Mg5TiIr6 (Immm) was studied in r2SCAN, where its stiffness coefficient c44 equals 106 GPa, its stiffness coefficient c55 equals 68.6 GPa and its stiffness coefficient c66 equals 106 GPa.
Tb2Ir3Ge5 (Ibam) was studied in r2SCAN, where its stiffness coefficient c44 equals 74.4 GPa, its stiffness coefficient c55 equals 39.7 GPa and its stiffness coefficient c66 equals 72.9 GPa.